γ-CaCl₂·4H₂O by r2SCAN+rVV10 -> mean Bader charge (Ca) 1.66 e, mean Bader charge (O) -1.26 e, mean Bader charge (H) 0.61 e, mean Bader charge (Cl) -0.77 e